DFT results

Formula  Symmetry  Case  Method  Gd isomer shift relative to the SmPd₃ source [mm/s]  Electric quadrupole interaction parameter eQV_zz for gadolinium [mm/s]  Gd-site Vzz [×10²¹ V/m²]  EFG asymmetry parameter η at the Gd site
GdAuIn  P6̄2m, no. 189  155Gd Mössbauer spectrum  r²SCAN  0.43  -2.54  -5.78  0.94